Compound & Symmetry & Case & Theory & E_surf [J/m²] \\
\hline
Na5MnO4 & No. 31 & (010) face, top layer 2 Na, then Na & r²SCAN+U & 0.6 \\
PdZrF6 & No. 148 & (01-12) face, top layer F, then 2 F & r²SCAN & 0.4 \\
CaIn3 & No. 221 & (111) face & r²SCAN+rVV10 & 0.8 \\
α-CsCl & Pm-3m & (211) surface, ending in CsCl over CsCl & r²SCAN+rVV10 & 0.3 \\